Compound  Symmetry  Theory  Result
triclinic Zr3PtS4Se2Te2  P1  PET-OMat-S+D3(BJ) (machine-learned potential)  unit cell volume (12 atoms) 279.5 Å³
rhombohedral ordered Ba0.5Sr0.5In  R3m  DFT (PBEsol)  unit cell volume (hexagonal axes, 12 atoms) 445.6 Å³
ZrMoO5  C2/c  DFT (PBEsol)  unit cell volume (Z = 4) 483.0 Å³
triclinic Ba2(O2)F6  P-1  r2SCAN meta-GGA  unit cell volume 172.7 Å³; number of formula units Z 1; volume per atom 17.27 Å³
Cs2TiCl6  Fm-3m  DFT (PBEsol)  unit cell volume 1059 Å³; number of formula units Z 4
Ni6SbO8  Fm-3m  r2SCAN meta-GGA  unit cell volume 612.6 Å³; number of formula units Z 4
rhombohedral Sc2LaAlO6  R3  DFT (PBEsol)  unit cell volume (hexagonal axes) 356.2 Å³; number of atoms in the cell 30
Pd7ZnSb2Te2  I4/mmm  r2SCAN meta-GGA  unit cell volume 480.7 Å³; number of atoms in the cell 24; volume per atom 20.03 Å³
BeTe  F-43m  r2SCAN meta-GGA  unit cell volume 181.3 Å³; number of atoms in the cell 8
BaCd2P2  P-3m1  DFT (PBE)  unit cell volume 130.4 Å³; number of formula units Z 1; volume per atom 26.08 Å³
orthorhombic CsHO  Cmc2_1  PBEsol+SOC  unit cell volume 209.8 Å³; number of formula units Z 4
Ti5P2Te4  R-3m  r2SCAN+rVV10  unit cell volume (hexagonal axes) 675.2 Å³; number of formula units Z 3
cubic RbSbF6 (rubidium hexafluoroantimonate)  Fm-3m  r2SCAN meta-GGA  unit cell volume (32 atoms) 826.9 Å³
monoclinic H3PO4 (phosphoric acid)  P2_1/c  r2SCAN+rVV10  unit cell volume 302.1 Å³; number of atoms in the cell 32
rhombohedral Ge3Pb5  R3m  DFT (PBEsol)  unit cell volume (hexagonal axes, 24 atoms) 811.3 Å³; volume per atom 33.80 Å³
tetragonal VBAsO  P4/nmm  DFT (PBEsol)  unit cell volume (Z = 2) 105.9 Å³; volume per atom 13.24 Å³
tetragonal ZnBeO2  I-42d  r2SCAN+rVV10  unit cell volume (16 atoms) 143.0 Å³
trigonal Li14Mn2O9  P-3  rigid-ion Morse (force field)  unit cell volume (Z = 1) 237.2 Å³
Ti6InSi  P-6m2  HISS  unit cell volume 131.3 Å³; number of atoms in the cell 8; volume per atom 16.41 Å³
TaTiMo10  P-1  r2SCAN meta-GGA  unit cell volume (12 atoms) 189.5 Å³
Sc2HfN3  P-3m1  PET-OMAD-S (machine-learned potential)  unit cell volume (Z = 1) 67.23 Å³; volume per atom 11.20 Å³
tetragonal Ba5HgGe2  I4/mcm  r2SCAN meta-GGA  unit cell volume (Z = 4) 1298 Å³
triclinic Au9Si2O8(NO3)  P1  r2SCAN meta-GGA  unit cell volume 372.1 Å³; number of formula units Z 1
HgZn3Si4As8  P2221  r2SCAN meta-GGA  unit cell volume 707.2 Å³; number of formula units Z 2; volume per atom 22.10 Å³